{"compound": "Pt3NiCuAl7", "space_group": "Amm2, no. 38", "system": "neutral Al vacancy (V_Al) (site 2 of 5), 24-atom cell, from the pure elements", "method": "MS-PBEl", "remark": "doubtful: it includes the strain energy of another functional's geometry", "formation energy [eV]": 2.60}
{"compound": "Al2Te2ClBr", "space_group": "Cm, no. 8", "system": "neutral interstitial Br (Br_i), 36-atom cell, from the pure elements", "method": "DFT (LDA)", "remark": "doubtful: it includes the strain energy of another functional's geometry", "formation energy [eV]": -0.12}